Calculated properties

Task: estimate the r²SCAN+rVV10 result for CaZrO3(100) grown on Mo(110) (remark: an idealized interface; this method failed its lab check).
Answer: frozen-ion inverse interfacial capacitance -2.5 m²/F and ΔEOT in the optical (ion-clamped) limit -0.9 Å